{"formula": "CoPt2Pd", "sg": "P4/mmm", "xc": "hybrid DFT (HSE06)", "net moment per formula unit [μB]": 2.98}
{"formula": "Ge3TeSe2", "sg": "C2/m, monoclinic", "xc": "r²SCAN+rVV10", "net moment per formula unit [μB]": 0.00}
{"formula": "Na4Mg2Sn6B9N9Se16", "sg": "P-6m2, hexagonal", "xc": "r²SCAN+rVV10", "net moment per formula unit [μB]": 0.00}
{"formula": "rock salt cerium monotelluride", "xc": "DFT (PBEsol)", "net moment per formula unit [μB]": 0.89}
{"formula": "WGaSn", "sg": "P4/nmm, tetragonal", "xc": "DFT (r2SCAN)", "net moment per formula unit [μB]": 0.00}
{"formula": "Fe2Sc3InS8", "sg": "R-3m", "xc": "DFT (PBEsol)", "remark": "another spin order may be lower", "net moment per formula unit [μB]": 8.00}
{"formula": "Cd(IO3)2", "sg": "P21/c", "xc": "r²SCAN+D4", "net moment per formula unit [μB]": 0.00}
{"formula": "LaSc15In16S48", "sg": "P1, triclinic", "xc": "HSE06+D3", "net moment per formula unit [μB]": 0.00}
{"formula": "Al2SiO5", "sg": "Imm2, orthorhombic", "xc": "DFT (r2SCAN)", "net moment per formula unit [μB]": 0.00}
{"formula": "Be4HfN4", "sg": "P-3m1", "xc": "r²SCANh", "net moment per formula unit [μB]": 0.00}
{"formula": "Ag24OsP7Te32", "sg": "P1", "xc": "r²SCAN+rVV10", "net moment per formula unit [μB]": 0.00}
{"formula": "cobalt phosphoselenide", "sg": "Fdd2, orthorhombic", "xc": "DFT (PBEsol)", "net moment per formula unit [μB]": 0.00}